Computed values

When Sn<sub>Ge</sub> in ordered Ge<sub>0.25</sub>Si<sub>0.75</sub> (P-4m2, #115) (in the growth regime where the defect forms most readily) is calculated with r2SCAN with HSE06 band edges, the defect formation energy ΔH<sub>D</sub>,q (q = 0, E<sub>F</sub> = E<sub>V</sub>) is 0.57 eV.
When Cs₂ThBr₆ (P3̄m1) is calculated with r2SCAN+rVV10, the volume per atom is 37.6 Å³/atom.